Simulation summary

| Compound | Symmetry | System | Theory | Remark | Result |
|---|---|---|---|---|---|
| Au3TaTe4 | P-43m | temperature: 900, carriers: electrons, doping: 19 | strained cells' stresses (r2SCAN+rVV10) | - | P-wave modulus (AMSET input) 56 GPa |
| Hf2SnS3Se3 | P3m1 | +1.5% biaxial strain in the (0001) plane | rVV10 | - | computed band gap Eg 0.33 eV |
| CaV2Ga4 | I4/mmm | - | AM05 | - | ΔHf -0.34 eV/atom |
| C18H13BrSe | P-1 | - | r2SCAN+SOC | - | r2SCAN Eg w/ SOC 2.63 eV |
| BaCa2S3 | P-3m1 | - | r2SCAN+rVV10 and r2SCAN | - | mean energy of the longitudinal polar phonons 39 meV |
| CuNOTh | P4/nmm, No. 129 | - | r2SCAN | - | V/N 12.9 Å³/atom |
| Li7V5S12 | P-1 | - | r2SCAN | - | V/N 15.9 Å³/atom |
| Ba2Ag3Ga5 | Ibam | - | r2SCAN | - | Vzz at the Ba nucleus 2.12 ×10²¹ V/m²; ηQ(Ba) 0.57; Ba quadrupolar coupling constant CQ (absolute value) 12.1 MHz; highest nuclear quadrupole resonance frequency of barium 6.36 MHz |
| O15Sc16 | R-3m, No. 166 | - | r2SCAN | - | number of electrons outside the atoms per formula unit 0.03 |
| CuAu-I AlAs2Ga | - | - | HSE06 | - | computed band gap Eg 1.88 eV |
| cubic BaO (100)/trigonal Te (10-10) | - | - | r2SCAN+rVV10 with HSE06 band edges | - | band offset VBM(BaO) − VBM(Te) -1.30 eV; band offset CBM(BaO) − CBM(Te) 1.51 eV |
| C49-TiSi2(010)/Si0.5Ge0.5(001) interface with In substituted for Ge or Si | - | 1.62×10¹⁴/cm² | HSE06 | a nearly equal site gives another shift; an idealized interface; the same calculation in r2SCAN failed its lab check | electron barrier height 0.80 eV; SBH for holes 0.13 eV |
| AlH8LiN4 | P2_1/c, No. 14 | nitrogen vacancy (V_N), 4e site (0.21, 0.54, 0.23), in equilibrium with the decomposition products of the host | r2SCAN+rVV10 with HSE06 band edges | further charges may be stable | defect formation energy at the valence band maximum (q = +1) -0.68 eV |
| ZnAl5 | P-3m1 | - | r2SCAN, for the best-conducting or the mean polarisation | - | lowest plasmon energy (best-conducting or mean polarization) 15.55 eV |
| Au2Ba5Zn | I4/mcm, No. 140 | - | r2SCAN | - | net magnetization 0.01 μB/atom |
| Au2Cu2Mg | C2/m, No. 12 | - | r2SCAN | - | average Bader charge of Mg 1.63 e; average Bader charge of Cu 0.03 e; average Bader charge of Au -0.84 e |
| CrFeO12V4 | C2, No. 5 | calculated at 300 K | r2SCAN+U | - | lattice contribution to the thermal conductivity parallel to a 3.2 W/(m K); LTC along the b-axis 3.6 W/(m K); c-axis lattice thermal conductivity 5.0 W/(m K) |
| Ge2MnNiSr | I-4m2, No. 119 | -1% (110) biaxial strain | PBEsol | - | (110) out-of-plane strain 0.938 % |
| ZrGa2/diamond (100) | - | - | r2SCAN with HSE06 band edges | this method failed its lab check | Schottky barrier to the conduction band 3.91 eV; Schottky barrier to the valence band 1.38 eV |
| AlNbO4 | Pnc2, No. 30 | - | GW (G0W0@HSE06) | - | computed lowest direct bandgap 5.742 eV |
| As2O9Zn4 | P2_1/c, No. 14 | nitrogen on the oxygen site (N_O), site 4e, (x, y, z) = (0.28, 0.18, 0.15), μ limit with the lowest defect E_form | r2SCAN with HSE06 band edges | - | defect formation energy at the valence band maximum (q = +1) 3.01 eV; defect formation energy at the valence band maximum (q = 0) 4.01 eV; defect formation energy at the valence band maximum (q = -1) 5.48 eV |
| Cd4Te3S | Pmn21 | - | r2SCAN+rVV10 | - | effective mass of holes in the a direction 0.46 m_e; m*h,b 1.2 m_e; hole mass parallel to the c-axis 1.5 m_e |
| Fm-3m SnTe(110) on F-43m CdTe(110) | - | - | HSE06 | this method missed its lab check | band offset VBM(SnTe) − VBM(CdTe) 0.83 eV; band offset CBM(SnTe) − CBM(CdTe) -0.23 eV |
| CKN7 | P2_1/c, No. 14 | - | r2SCAN | - | 11 component of the elastic stiffness tensor in Voigt notation 28.3 GPa; 12 component of the elastic stiffness tensor in Voigt notation 9.7 GPa; 13 component of the elastic stiffness tensor in Voigt notation 12.2 GPa; 22 component of the elastic stiffness tensor in Voigt notation 33.8 GPa; 23 component of the elastic stiffness tensor in Voigt notation 14.9 GPa; 33 component of the elastic stiffness tensor in Voigt notation 16.3 GPa |